Calculated properties

| compound | symmetry | functional | formation energy [eV/atom] |
|---|---|---|---|
| Ce2CrN3 | No. 71 | PBE | -1.26 |
| Au2AsS2 | P-1 | r2SCAN+rVV10 | -0.04 |
| YbPd3B | No. 221 | r2SCAN | -0.60 |
| Li3UN3 | No. 221 | PBE | -1.02 |